Simulation summary

BaCdS2 [Pnma], (101) surface by r2SCAN+rVV10 => valence band maximum below the vacuum level 4.87 eV
CoV3Hf2 [R-3m, no. 166], [11-20] axis strained uniaxially by -2% by DFT-PBEsol => frequency of the lowest Γ-point optical mode (negative values denote imaginary frequencies) 113.2 1/cm